Within perturbation theory (r2SCAN), Ga4Sb3As [P-43m] is found to have a high-frequency dielectric constant ε∞ used in the AMSET calculation of 15.0.